K2NiS2 [I4/mmm] was studied in r2SCAN+rVV10, where its volume of the conventional unit cell (10 atoms) equals 300.9 Å³.
Within DFT (PBEsol), NaSbN2 [R-3m] is found to have a unit cell volume (hexagonal axes) of 150.9 Å³ and a number of atoms in the cell of 12.
hexagonal GeSb4Te7 [P-3m1] was studied in DFT-LDA, where its volume of the conventional unit cell equals 359.1 Å³ and its number of atoms in the cell equals 12.
Within DFT (PBEsol), HfW2TaO8 [P2/m, No. 10] is found to have a volume of the conventional unit cell (12 atoms) of 139.0 Å³.
Within r2SCAN+rVV10, Na3AuGe5 [P-62m] is found to have a volume of the unit cell of 177.5 Å³, a number of atoms in the cell of 9 and a volume per atom of 19.72 Å³.
Co3NiAl2 [Cm, No. 8] was studied in r2SCAN meta-GGA (remark: doubtful), where its cell volume V equals 141.0 Å³ and its number of atoms in the cell equals 12.
Within r2SCAN meta-GGA, BiSb7O19 [Pc] is found to have a conventional cell volume of 642.1 Å³ and a number of formula units Z of 2.
Cs3ScGe3Cl12 [R3m, No. 160] was studied in r2SCAN+rVV10, where its unit cell volume (hexagonal axes) equals 1793 Å³ and its number of formula units Z equals 3.
TiNbGa2As2 [P4mm, No. 99] was studied in HISS, where its volume of the unit cell equals 99.76 Å³ and its number of formula units Z equals 1.
Within r2SCAN+rVV10, palladium thiophosphate (Pd3P2S8) [P-3m1, No. 164] is found to have a cell volume of 296.9 Å³ and a number of atoms in the cell of 13.
TiIn3O6 [R3] was studied in PET-OMat-S (machine-learned potential), where its unit cell volume (hexagonal axes, 30 atoms) equals 385.5 Å³ and its volume per atom equals 12.85 Å³.
Within DFT (PBEsol), La3TlC [Pm-3m, No. 221] is found to have a unit-cell volume of 137.6 Å³ and a number of formula units Z of 1.
TaNiGa [F-43m, No. 216] was studied in SevenNet-l3i5 (machine-learned potential), where its unit cell volume (Z = 4) equals 187.8 Å³.
hcp rhenium was studied in CHGNet 0.3.0 (machine-learned potential), where its unit cell volume equals 30.14 Å³ and its number of atoms in the cell equals 2.
Cd3ZnTe4 [Pmc21, No. 26] was studied in r2SCAN meta-GGA, where its cell volume V equals 535.9 Å³ and its number of formula units Z equals 2.
CoAl8 [I4/mmm, No. 139] was studied in WC, where its conventional cell volume equals 270.7 Å³ and its number of atoms in the cell equals 18.